First-principles data

| compound | symmetry | theory | result |
|---|---|---|---|
| NaBr2Cl | P4/mmm, no. 123 | PET-MAD-S 1.6 (machine-learned potential) | volume of the unit cell 130.6 Å³; number of atoms in the cell 4; volume per atom 32.65 Å³ |
| NaNiCrF6 | R3, no. 146 | DFT (PBE) | volume of the unit cell (hexagonal axes, Z = 3) 345.1 Å³ |